According to r²SCAN, NbZnAl intermetallic (Amm2, orthorhombic) has a rigidity modulus of 110 GPa, a modulus of elasticity of 268 GPa, a Poisson's ratio of 0.21, a crystal density of 6.76 g/cm³, a hydrostatic bulk modulus of 156 GPa and a universal anisotropy of 0.03. According to r²SCAN, ordered Sr0.2Ca0.8O (R-3m, rhombohedral) has a rigidity modulus of 76 GPa and a modulus of elasticity of 185 GPa.